First-principles data

Tb2ReC2 (Pnma) / DFT (r2SCAN) / plasma energy ħω_p: 2.44 eV / rms Fermi velocity ⟨v_F²⟩^(1/2): 3.08 ×10⁵ m/s / interconnect figure of merit ρλ: 28.7 ×10⁻¹⁶ Ω m² / lowest plasma frequency ωp: 2.16 eV / maximum plasma frequency: 2.75 eV / ρλ along the most favorable axis: 22.3 ×10⁻¹⁶ Ω m²
Sr₂PdPtO₆ (R3̄) / DFT (r2SCAN) / elastic stiffness C15: 7.0 GPa